First-principles data

[r²SCAN+rVV10] Tl4InBr7 [C2/m]: calculated SOC-corrected minimum direct gap = 2.15 eV
[r²SCAN] YAcUO6 [P-31c]: calculated SOC-corrected minimum direct gap = 2.19 eV
[r²SCAN+rVV10] Ba4BiAsO [I4mm]: calculated SOC-corrected minimum direct gap = 0.50 eV
[r²SCAN] NbIrSn [F-43m]: calculated SOC-corrected minimum direct gap = 1.33 eV
[r²SCAN+rVV10] Cs2TlI3 [Immm]: calculated SOC-corrected minimum direct gap = 3.23 eV
[r²SCAN] K2InNpO6 [Fm-3m]: calculated SOC-corrected minimum direct gap = 0.87 eV